Computed values

With r2SCAN, we obtain for Sr₃CaF₈ (I4/mmm) a high-frequency dielectric constant of 2.17, a lattice contribution to the permittivity ε_latt of 4.79, an index of refraction of 1.47, a double refraction of 0.000, a normal-incidence reflectance below the band gap of 0.037 and an electronic part of the polarisability (αel) of 12.4 Å³ per formula unit.

With HSE06, we obtain for nickel(II) metavanadate (C2/c) a high-frequency dielectric constant of 4.09, an index of refraction of 2.02, a double refraction of 0.090, a normal-incidence reflectance below the band gap of 0.114 and an electronic part of the polarisability (αel) of 14.3 Å³ per formula unit.

Calculations on Ba₅SrS₆ (C2/m) with HSE06 yield a high-frequency dielectric constant of 4.29, an index of refraction of 2.07, a double refraction of 0.001, a normal-incidence reflectance below the band gap of 0.122 and an electronic part of the polarisability (αel) of 47.5 Å³ per formula unit.

With r2SCAN, we obtain for BiO2 (C2/c) a high-frequency dielectric constant of 6.29, a lattice contribution to the permittivity ε_latt of 19.9, an index of refraction of 2.51, a double refraction of 0.176, a normal-incidence reflectance below the band gap of 0.185 and an electronic part of the polarisability (αel) of 6.53 Å³ per formula unit.

Calculations on Ca₄FeAl₅Si₆O₂₄(OH)₂ (Pm) with HSE06, on the structure from r²SCAN+U yield a high-frequency dielectric constant of 2.94.

Calculations on SrFeSbO₅ (C2/c) with HSE06 yield a high-frequency dielectric constant of 3.70, an index of refraction of 1.92, a double refraction of 0.107, a normal-incidence reflectance below the band gap of 0.100 and an electronic part of the polarisability (αel) of 12.4 Å³ per formula unit.

With r²SCANh, we obtain for La₂MoO₆ (I4̄2m) a high-frequency dielectric constant of 3.69, a wavenumber of the lowest optical phonon at the Γ point of 50 cm^-1 and an ω_max(Γ) with LO–TO splitting of 987 cm^-1.

With r2SCAN, we obtain for Cs₂LiGaF₆ (P3̄m1) a high-frequency dielectric constant of 2.18, a lattice contribution to the permittivity ε_latt of 5.44, an index of refraction of 1.48, a double refraction of 0.006, a normal-incidence reflectance below the band gap of 0.037 and an electronic part of the polarisability (αel) of 11.4 Å³ per formula unit.